Simulation summary

At the Boltzmann equation in r2SCAN level, IrLa₂O₆ (P2₁/c) shows a wave-like tunneling fraction of the lattice thermal conductivity at 300 K calculated with r2SCAN of 7.20 % and a mean fractional phonon linewidth ⟨Γ/ω⟩ at T = 300 K from r²SCAN of 2.5 %.